First-principles data

[r2SCAN meta-GGA] Ti2Ni9Sb (P4/mmm, No. 123), recoil-free γ-ray resonance absorption by antimony-121: isomer shift against InSb (Sb) = 3.07 mm/s, quadrupole coupling (Sb) = -2.05 mm/s, field gradient Vzz (Sb) = 4.67 ×10²¹ V/m², field gradient's asymmetry (Sb) = 0.00
[r2SCAN meta-GGA] Ru6Ga5Sb (Immm, No. 71), recoil-free γ-ray resonance absorption by antimony-121: isomer shift against InSb (Sb) = 3.91 mm/s, quadrupole coupling (Sb) = -0.46 mm/s, field gradient Vzz (Sb) = 1.06 ×10²¹ V/m², field gradient's asymmetry (Sb) = 0.57
[r2SCAN+rVV10] Y2AlSb (Amm2, No. 38), recoil-free γ-ray resonance absorption by antimony-121: isomer shift against InSb (Sb) = 1.77 mm/s, quadrupole coupling (Sb) = 3.35 mm/s, field gradient Vzz (Sb) = -7.64 ×10²¹ V/m², field gradient's asymmetry (Sb) = 0.32
[r2SCAN meta-GGA] Ca3Ni6Sb4As2 (Immm, No. 71), recoil-free γ-ray resonance absorption by antimony-121: isomer shift against InSb (Sb) = 1.26 mm/s, quadrupole coupling (Sb) = -9.71 mm/s, field gradient Vzz (Sb) = 22.2 ×10²¹ V/m², field gradient's asymmetry (Sb) = 0.12
[r2SCAN meta-GGA] NaLi2CeSb2 (P-3m1), 121Sb Mössbauer spectrum: isomer shift against InSb (Sb) = 1.53 mm/s, quadrupole coupling (Sb) = -0.92 mm/s, field gradient Vzz (Sb) = 2.10 ×10²¹ V/m², field gradient's asymmetry (Sb) = 0.01
[r2SCAN meta-GGA] Hf3Zr2Sb2 (C2/m, No. 12), recoil-free γ-ray resonance absorption by antimony-121: isomer shift against InSb (Sb) = 2.19 mm/s, quadrupole coupling (Sb) = -3.60 mm/s, field gradient Vzz (Sb) = 8.20 ×10²¹ V/m², field gradient's asymmetry (Sb) = 0.47
[r2SCAN+rVV10] B1 NdSb, recoil-free γ-ray resonance absorption by antimony-121: isomer shift against InSb (Sb) = 1.15 mm/s, quadrupole coupling (Sb) = 0.00 mm/s
[r2SCAN meta-GGA] Sc5CBi2Sb (P4/mmm, No. 123), recoil-free γ-ray resonance absorption by antimony-121: isomer shift against InSb (Sb) = 1.36 mm/s, quadrupole coupling (Sb) = 4.52 mm/s, field gradient Vzz (Sb) = -10.3 ×10²¹ V/m², field gradient's asymmetry (Sb) = 0.00
[r2SCAN+rVV10] MgSb2Te4 (R-3m, No. 166), recoil-free γ-ray resonance absorption by antimony-121: isomer shift against InSb (Sb) = -6.49 mm/s, quadrupole coupling (Sb) = -0.23 mm/s, field gradient Vzz (Sb) = 0.53 ×10²¹ V/m², field gradient's asymmetry (Sb) = 0.00
[r2SCAN+rVV10] wurtzite GaSb (P6_3mc, No. 186), recoil-free γ-ray resonance absorption by antimony-121: isomer shift against InSb (Sb) = 0.82 mm/s, quadrupole coupling (Sb) = -0.73 mm/s, field gradient Vzz (Sb) = 1.68 ×10²¹ V/m², field gradient's asymmetry (Sb) = 0.00
[r2SCAN+rVV10] KAg2Sb2 (C2/m, No. 12), recoil-free γ-ray resonance absorption by antimony-121: isomer shift against InSb (Sb) = -0.22 mm/s, quadrupole coupling (Sb) = -9.40 mm/s, field gradient Vzz (Sb) = 21.4 ×10²¹ V/m², field gradient's asymmetry (Sb) = 0.18
[r2SCAN meta-GGA] Zr5SiSb2 (I4/mcm, No. 140), recoil-free γ-ray resonance absorption by antimony-121: isomer shift against InSb (Sb) = 2.21 mm/s, quadrupole coupling (Sb) = 5.30 mm/s, field gradient Vzz (Sb) = 12.1 ×10²¹ V/m², field gradient's asymmetry (Sb) = 0.98